Task: estimate the r2SCAN result for CaCu3Mn2Ru2O12 (space group C2/m).
Answer: width of the hyperbolic range of photon energy 0.00 eV, chroma C* 2, lightness L* 62, redness a* 2, yellowness b* -1 and least plasma energy over polarisations 1.26 eV

Task: estimate the r2SCAN result for Pt2ZnGa2Ge (space group Pnma).
Answer: width of the hyperbolic range of photon energy 0.00 eV, chroma C* 27, lightness L* 87, redness a* 0.00, yellowness b* 27 and least plasma energy over polarisations 6.68 eV